tetragonal MgScRhPt (P-42m)
functional: DFT-PBEsol
volume: 15.8 Å³/atom

trigonal BaPtWO6 (P312)
functional: DFT-PBEsol
volume: 15.2 Å³/atom

tetragonal Co8Ga (I4/mmm)
functional: DFT (r2SCAN)
volume: 11.1 Å³/atom

orthorhombic AlTiZnGa (Pmmm)
functional: PET-MAD-S 1.6 (machine-learned potential)
volume: 14.9 Å³/atom

C15H15N5O3Zn (P-1)
functional: r²SCAN+rVV10
volume: 9.8 Å³/atom

orthorhombic AgInTeS (I212121)
functional: DFT-PBEsol
volume: 28.0 Å³/atom

Si3B4 (P-1)
functional: DFT (r2SCAN)
volume: 12.4 Å³/atom

orthorhombic Sb2Al3PAs4 (Imm2)
functional: DFT-PBEsol
volume: 26.0 Å³/atom